DFT results

Formula & Symmetry & Functional & Remark & Result \\
\hline
ordered AlAs$_{0.25}$Sb$_{0.75}$ & Amm2, #38 & PBEsol & without LO-TO splitting & maximum zone-center phonon frequency (no LO-TO splitting) 348 cm⁻¹ \\
Zn$_3$Au$_2$RhZr$_3$ & P$\bar{6}$2m, #189 & r²SCAN & - & reflectance trough wavelength 730 nm; R$_{min}$ at the reflectivity dip 46 % \\